Computed values

tetragonal Rb₂ZrClBr₅ (space group I4mm)
functional: PBEsol
mean electronic relative permittivity: 3.550
long-wavelength refractive index (mean over directions): 1.884
birefringence (extraordinary less ordinary index): -0.032

tetragonal Ac₄Se₃SBr₄ (space group I4̄2m)
functional: PBEsol
mean electronic relative permittivity: 5.320
long-wavelength refractive index (mean over directions): 2.307
birefringence (extraordinary less ordinary index): -0.125

tetragonal Ca₂Pb₂Te₃S (space group I4/mmm)
functional: PBEsol
remark: doubtful
mean electronic relative permittivity: 15.99
long-wavelength refractive index (mean over directions): 3.998

cubic ZrSi₅N₈ (space group F4̄3m)
functional: PBEsol
mean electronic relative permittivity: 6.432
long-wavelength refractive index (mean over directions): 2.536
birefringence (extraordinary less ordinary index): 0.000

KRbPdH2 (space group Cmcm)
functional: r2SCAN+D3(BJ)
mean electronic relative permittivity: 4.796
long-wavelength refractive index (mean over directions): 2.190

orthorhombic cadmium gallate (space group Imma)
functional: PBEsol
remark: doubtful
mean electronic relative permittivity: 4.944
long-wavelength refractive index (mean over directions): 2.224

orthorhombic Cs₂CaTeS (space group Ima2)
functional: r2SCAN+D3(BJ)-ATM
mean electronic relative permittivity: 3.528
long-wavelength refractive index (mean over directions): 1.878

Rb2Mg2H4ClF (space group I4/mmm)
functional: r2SCAN+D4
mean electronic relative permittivity: 3.050
long-wavelength refractive index (mean over directions): 1.746
birefringence (extraordinary less ordinary index): -0.065

tetragonal Cs₂Ca₂SbAs (space group P4mm)
functional: r²SCAN
mean electronic relative permittivity: 5.515
long-wavelength refractive index (mean over directions): 2.348

hexagonal BaCdSe₂ (space group P6₃/mmc)
functional: PBEsol
remark: doubtful
mean electronic relative permittivity: 7.919
long-wavelength refractive index (mean over directions): 2.814

orthorhombic CdLuNO (space group Pmma), constrained to the MgLuNO lattice
functional: r²SCAN
remark: doubtful
mean electronic relative permittivity: 5.496
long-wavelength refractive index (mean over directions): 2.344

tetragonal SnGeO₄ (space group I4₁md)
functional: r2SCAN+D3(BJ)-ATM
mean electronic relative permittivity: 4.120
long-wavelength refractive index (mean over directions): 2.030